Compound & Space group & System & Functional & Remark & Surface ionization energy [eV] \\
\hline
TeSe2 & C2/m & (001) surface, ending in half a plane of Te over Se, from the bulk band edges & HSE06 & - & 4.84 \\
delafossite AgRhO2 & - & (0001) slab, O-terminated, with Rh beneath, from the bulk band edges & HSE06 & - & 8.18 \\
C3H3F3NNaO3S & Pnma & (100) surface, ending in HF over 2 F, from the bulk band edges & r2SCAN+rVV10 & - & 6.70 \\
InSbGeTe4 & R3m, No. 160 & two-dimensional structure, 1 layer & LDA & doubtful & 4.92 \\